Hf6PdAs2 (P31m), neutral native Hf interstitial (Hf_i), periodic cell with 27 atoms by PBEsol+DMFT => largest lasting magnetic moment of any d shell in the paramagnetic regime 0.030 μB, largest instantaneous d-shell moment m_inst 0.899 μB
Fe6IrPt (P4/mmm) by r2SCAN meta-GGA => stiffness matrix element C11 269 GPa, stiffness matrix element C12 167 GPa, stiffness matrix element C13 186 GPa, stiffness matrix element C33 251 GPa, stiffness matrix element C44 126 GPa, stiffness matrix element C66 124 GPa